Calculated properties

r²SCAN predicts that Ca$_{3}$Cu$_{4}$Zn$_{2}$ (C2/m) has an E$_{form}$ of -0.19 eV/atom.
HSE06+D3(BJ) gives HfTaSnSe$_{6}$ (Cm) (remark: doubtful: it includes the strain energy of another functional's geometry) an E$_{form}$ of -0.90 eV/atom.
LAK gives BaSrSn$_{3}$O$_{8}$ (Cm) an E$_{form}$ of -2.42 eV/atom.
vdW-DF2 predicts that YNiAl$_{2}$ (Cmcm) has an E$_{form}$ of -0.67 eV/atom.
LDA predicts that ordered Mg$_{0.5}$Cd$_{0.5}$Te (Pmc2$_{1}$) has an E$_{form}$ of -0.59 eV/atom.
LDA gives Mo$_{2}$VSi$_{2}$ (P4/mbm) (remark: doubtful: it includes the strain energy of another functional's geometry) an E$_{form}$ of -0.37 eV/atom.
GGA-PBEsol predicts that KIBr2 (P63/mmc) has an E$_{form}$ of -1.09 eV/atom.
GGA-PBEsol predicts that TaPt2 (Fd-3m) has an E$_{form}$ of -0.28 eV/atom.